Calculated properties

According to GGA-PBEsol, antifluorite lithium selenide has a unit cell volume (Z = 4) of 210.3 Å³ and a volume per atom of 17.52 Å³.

At the MACE-MPA-0 (machine-learned potential) level, ordered Cd₀.₆Hg₀.₄Se₀.₂Te₀.₈ (Imm2) shows a unit cell volume of 712.0 Å³ and a number of atoms in the cell of 20.

At the GGA-PBE level, sodium calcium tantalum nitride (NaCa₃TaN₄) (P1̄) shows a unit cell volume of 293.2 Å³ and a number of formula units Z of 2.

At the r2SCAN+rVV10 level, Ba₈Sb₅Cl (I4̄) shows a unit-cell volume (28 atoms) of 1123 Å³.

At the GGA-PBEsol level, intermetallic Ti₂Ni₃Al (P4/mmm) shows a cell volume of 76.07 Å³ and a number of formula units Z of 1.

At the r2SCAN+U level, SrCr10O15 (Cmce) shows a unit cell volume of 1090 Å³, a number of atoms in the cell of 104 and a volume per atom of 10.48 Å³.

According to BLYP, Ag₃PSe₄ (P4̄3m) has a volume of the conventional unit cell (Z = 1) of 224.5 Å³ and a volume per atom of 28.06 Å³.

At the BEEF-vdW level, barium strontium tantalum oxide (Ba₃SrTa₂O₉) (P3̄m1) shows a unit cell volume (15 atoms) of 242.6 Å³ and a volume per atom of 16.17 Å³.